Simulation summary

K3NaMo2O8 (space group P-3m1); r²SCAN; energy above the hull (EAH): 5 meV per atom; E$_{coh}$ per atom: 4.95 eV/atom; D$_{calc}$: 3.22 g/cc
UY3Rb4Se8 (space group R-3m); r2SCAN+rVV10; energy above the hull (EAH): 6 meV per atom; E$_{coh}$ per atom: 4.68 eV/atom; D$_{calc}$: 5.01 g/cc; ΔE$_f$ with SOC: -1.924 eV/atom
cubic TlPdF$_3$ (space group Pm$\bar{3}$m, no. 221); r²SCAN; energy above the hull (EAH): 0.0 meV per atom; E$_{coh}$ per atom: 3.44 eV/atom; D$_{calc}$: 7.68 g/cc; ΔE$_f$ with SOC: -1.640 eV/atom; vs experiment: density = 7.67 g/cm³ (perovskite, X-ray)
orthorhombic Cs$_2$MgSn$_3$Se$_8$ (space group P2$_1$2$_1$2$_1$, no. 19); r2SCAN+rVV10; energy above the hull (EAH): 0.0 meV per atom; E$_{coh}$ per atom: 3.42 eV/atom; D$_{calc}$: 4.56 g/cc; ΔE$_f$ with SOC: -0.887 eV/atom; vs experiment: density = 4.553 g/cm³ (orthorhombic, calculated from X-ray cell)
orthorhombic Mg$_2$GeO$_4$ (space group Fddd, no. 70); r²SCAN; energy above the hull (EAH): 127 meV per atom; E$_{coh}$ per atom: 5.11 eV/atom; D$_{calc}$: 3.96 g/cc; vs experiment: Mg2GeO4 (olivine, Pnma): density = 4.018 g/cm³ (298 K)
C13H11N3O2 (space group Cc); r2SCAN+rVV10; energy above the hull (EAH): 339 meV per atom; E$_{coh}$ per atom: 5.05 eV/atom; D$_{calc}$: 1.47 g/cc
monoclinic Sr$_2$LaPuO$_6$ (space group P2$_1$/c, no. 14); r2SCAN+U; energy above the hull (EAH): 3 meV per atom; D$_{calc}$: 6.71 g/cc
cubic KH (space group Fm$\bar{3}$m, no. 225); r²SCAN; energy above the hull (EAH): 0.0 meV per atom; E$_{coh}$ per atom: 1.88 eV/atom; D$_{calc}$: 1.47 g/cc; vs experiment: cohesive energy = 88 kcal/mol, density = 1.43 g/cm³ (298 K)
monoclinic BaZnNiF$_7$ (space group P2$_1$/c, no. 14); r2SCAN+U; energy above the hull (EAH): 14 meV per atom; D$_{calc}$: 5.15 g/cc
tetragonal GdVO$_4$ (space group P4/nbm, no. 125); r²SCAN; energy above the hull (EAH): 75 meV per atom; E$_{coh}$ per atom: 6.52 eV/atom; D$_{calc}$: 6.24 g/cc; vs experiment: GdVO4 (I41/amd): density = 5.47 g/cm³ (single crystal)
Mg3PuZr2N6 (space group C2/m); r²SCAN; energy above the hull (EAH): 29 meV per atom; E$_{coh}$ per atom: 5.50 eV/atom; D$_{calc}$: 6.73 g/cc; ΔE$_f$ with SOC: -1.475 eV/atom
trigonal Ag$_2$Cr$_2$TiS$_6$ (space group P$\bar{3}$1m, no. 162); r²SCAN; energy above the hull (EAH): 24 meV per atom; E$_{coh}$ per atom: 4.12 eV/atom; D$_{calc}$: 4.59 g/cc